DFT results

HSE12s gives Zn2Ge3 in C2/m a unit cell volume of 180.0 Å³, a number of atoms in the cell of 10 and a volume per atom of 18.00 Å³.

GFN1-xTB (tight binding) gives SnSi4C5 in R3m a volume of the unit cell (hexagonal axes) of 349.5 Å³, a number of formula units Z of 3 and a volume per atom of 11.65 Å³.